Computed values

HfIrSi (space group Pnma, #62) was studied in DFT-r2SCAN, where its E_above_hull equals 0.0 meV/atom, its cohesive energy (E_coh) equals 7.21 eV/atom, its D(EF) equals 0.58 per eV per atom, its Sommerfeld parameter γ from the bare DOS at EF equals 4.08 mJ/(mol K²), its D_calc equals 14.07 g cm⁻³ and its energy of formation including the spin-orbit interaction equals -1.159 eV/atom. Within DFT-r2SCAN, Ba2Au7Sb (space group P-4m2, #115) is found to have an E_above_hull of 85 meV/atom, a cohesive energy (E_coh) of 3.59 eV/atom, a D(EF) of 0.30 per eV per atom, a Sommerfeld parameter γ from the bare DOS at EF of 7.0 mJ/(mol K²), a D_calc of 11.89 g cm⁻³ and an energy of formation including the spin-orbit interaction of -0.523 eV/atom. Within DFT-r2SCAN, Y5Cu4Zn (space group P4/mmm, #123) is found to have an E_above_hull of 18 meV/atom, a cohesive energy (E_coh) of 4.02 eV/atom, a D(EF) of 0.56 per eV per atom, a Sommerfeld parameter γ from the bare DOS at EF of 13.2 mJ/(mol K²) and a D_calc of 6.01 g cm⁻³. Within DFT-r2SCAN, Ti5ZnBi3 (space group P63/mcm, #193) is found to have a cohesive energy (E_coh) of 3.78 eV/atom, a D(EF) of 0.49 per eV per atom, a Sommerfeld parameter γ from the bare DOS at EF of 10.44 mJ/(mol K²), a D_calc of 9.09 g cm⁻³ and an energy of formation including the spin-orbit interaction of -0.213 eV/atom. amorphous Si0.68H0.14O0.1N0.08 (ρ = 2.371 g/cm³) was studied in r2SCAN+rVV10 (remark: a learned potential made the glass), where its S_vib(300 K) equals 1.97 k_B per atom and its zero-point vibrational energy (ZPVE) equals 93.7 meV/atom. Mg8RhGa2 (space group C2/m, #12) was studied in DFT-r2SCAN, where its E_above_hull equals 38 meV/atom, its cohesive energy (E_coh) equals 2.46 eV/atom, its D(EF) equals 0.30 per eV per atom, its Sommerfeld parameter γ from the bare DOS at EF equals 7.7 mJ/(mol K²) and its D_calc equals 3.40 g cm⁻³. Within DFT-r2SCAN, Ba4Pd3Ge (space group Pmm2) is found to have an E_above_hull of 53 meV/atom, a cohesive energy (E_coh) of 3.63 eV/atom, a D(EF) of 0.52 per eV per atom, a Sommerfeld parameter γ from the bare DOS at EF of 9.84 mJ/(mol K²) and a D_calc of 6.15 g cm⁻³. Within r2SCAN+rVV10, PtS2O6F2 (space group P-3) is found to have a S_vib at 50 K of 34 J/(mol K), a S_vib at 100 K of 86 J/(mol K), a S_vib at 200 K of 170 J/(mol K), a S_vib at 298 K of 236 J/(mol K), a S_vib at 600 K of 384 J/(mol K) and a S_vib at 1000 K of 512 J/(mol K). CaAuInAl (space group C2/m, #12) was studied in DFT-r2SCAN, where its E_above_hull equals 31 meV/atom, its cohesive energy (E_coh) equals 3.50 eV/atom, its D(EF) equals 0.30 per eV per atom, its Sommerfeld parameter γ from the bare DOS at EF equals 2.84 mJ/(mol K²), its D_calc equals 7.23 g cm⁻³ and its energy of formation including the spin-orbit interaction equals -0.650 eV/atom. SrInO2(NO2) (space group P-1) was studied in PET-MAD, harmonic, on a structure that the potential relaxed and DFT didn't, where its upper-to-lower edge frequency ratio of the lowest phonon band gap (machine-learning potential, 1 if no gap) equals 1.53, its EZP (ML potential) equals 69.6 meV/atom and its vibrational entropy at 298 K from a machine-learning potential equals 164.5 J/(mol K). Within DFT-r2SCAN, Sc2HfN3 (space group P-3m1, #164) is found to have an E_above_hull of 13 meV/atom, a cohesive energy (E_coh) of 6.95 eV/atom, a D(EF) of 0.17 per eV per atom, a Sommerfeld parameter γ from the bare DOS at EF of 2.46 mJ/(mol K²), a D_calc of 7.52 g cm⁻³ and an energy of formation including the spin-orbit interaction of -2.149 eV/atom. Cu6Mn13Al5Te24 (space group C222, #21) was studied in a learned potential, quasi-harmonic to first order, at constant pressure, without any electrons' part, on a structure that the potential relaxed and DFT didn't, where its molar heat capacity Cp at 300 K using a machine-learning force field equals 1147 J/(mol K). K2NiF4-type Ba2ZrO4 was studied in harmonic phonons in HSE06 (as a correction to r2SCAN's), where its HSE06 vibrational entropy S_vib at 298 K equals 196.7 J/(mol K), its HSE06 harmonic constant-volume heat capacity CV at 298 K equals 149.8 J/(mol K), its upper edge divided by lower edge of the lowest-frequency gap in the HSE06 phonon spectrum (set to 1 without a gap) equals 1.08, its highest Γ-point phonon frequency without LO-TO splitting (HSE06) equals 541 cm⁻¹, its frequency of the most unstable phonon mode in HSE06 (negative, or 0 if all modes are stable) equals 0 cm⁻¹ and its HSE06 frequency of the softest zone-centre optic mode (negative when imaginary) equals 79 cm⁻¹. AgAuNiBi (space group P3m1) was studied in PBEsol+DMFT, where its Sommerfeld coefficient equals 5.524 mJ/(mol K²). Ag3SnTe2 (space group C2/m, #12) was studied in r2SCAN+rVV10, where its E_above_hull equals 130 meV/atom, its cohesive energy (E_coh) equals 3.01 eV/atom, its D(EF) equals 0.07 per eV per atom, its Sommerfeld parameter γ from the bare DOS at EF equals 0.96 mJ/(mol K²), its D_calc equals 7.04 g cm⁻³ and its energy of formation including the spin-orbit interaction equals -0.002 eV/atom. Within r2SCAN, harmonic, LaScS3 (space group Pnma, #62) (element: La) is found to have a band-edge frequency ratio f_upper/f_lower of the first phononic bandgap calculated with r2SCAN (1 if no gap exists) of 1.05, a zero-point energy (r2SCAN) of 36.5 meV/atom, an entropy of lattice vibrations at 298 K at the r2SCAN level of 152.5 J/(mol K), a mean vibration frequency of lanthanum atoms with the r²SCAN meta-GGA of 100 cm⁻¹, a mean force constant of La (r2SCAN) of 106 N/m and an RMS displacement of La along one axis at 0 K (r2SCAN) of 0.0389 Å. TiMoS2Se2 (space group P3m1, #156) (-1.5% strain applied along the [11-20] axis) was studied in PBEsol+DMFT, where its Sommerfeld coefficient equals 2.028 mJ/(mol K²). molybdenum disulphide (MoS2) (space group R-3m, #166) was studied in PBEsol+DMFT, where its Sommerfeld coefficient equals 3.174 mJ/(mol K²). TaPd9Sb2 (space group P4/mmm, #123) was studied in DFT-r2SCAN, where its E_above_hull equals 52 meV/atom, its cohesive energy (E_coh) equals 4.56 eV/atom, its D(EF) equals 0.68 per eV per atom, its Sommerfeld parameter γ from the bare DOS at EF equals 19.2 mJ/(mol K²), its D_calc equals 11.95 g cm⁻³ and its energy of formation including the spin-orbit interaction equals -0.393 eV/atom. Ni6GeSb (space group Pmm2, #25) was studied in DFT-r2SCAN, where its E_above_hull equals 48 meV/atom, its cohesive energy (E_coh) equals 4.43 eV/atom, its D(EF) equals 0.63 per eV per atom, its Sommerfeld parameter γ from the bare DOS at EF equals 11.92 mJ/(mol K²), its D_calc equals 9.62 g cm⁻³ and its energy of formation including the spin-orbit interaction equals -0.136 eV/atom. BiSb (space group P2/m) was studied in r2SCAN+rVV10, where its cohesive energy (E_coh) equals 2.67 eV/atom, its D(EF) equals 0.08 per eV per atom, its Sommerfeld parameter γ from the bare DOS at EF equals 0.36 mJ/(mol K²), its D_calc equals 8.21 g cm⁻³ and its energy of formation including the spin-orbit interaction equals 0.017 eV/atom. As measured, BiSb (R-3m) has a density of 8.392 g/cm³ (284.15 K, specific gravity of Bi-Sb alloy). AlV3O9 (space group C2/c) was studied in DFT-r2SCAN, where its S_vib at 50 K equals 20 J/(mol K), its S_vib at 100 K equals 62 J/(mol K), its S_vib at 200 K equals 157 J/(mol K), its S_vib at 298 K equals 238 J/(mol K), its S_vib at 600 K equals 421 J/(mol K) and its S_vib at 1000 K equals 575 J/(mol K). Pd7Al2Si2 (space group Imm2, #44) was studied in DFT-r2SCAN, where its E_above_hull equals 65 meV/atom, its cohesive energy (E_coh) equals 4.81 eV/atom, its D(EF) equals 0.22 per eV per atom, its Sommerfeld parameter γ from the bare DOS at EF equals 5.6 mJ/(mol K²) and its D_calc equals 8.86 g cm⁻³. Within DFT-r2SCAN, MnSc2S4 (space group C2/m, #12) is found to have a S_vib at 50 K of 11.9 J/(mol K), a S_vib at 100 K of 49.7 J/(mol K), a S_vib at 200 K of 130.2 J/(mol K), a S_vib at 298 K of 190.4 J/(mol K), a S_vib at 600 K of 305.9 J/(mol K) and a S_vib at 1000 K of 393.4 J/(mol K).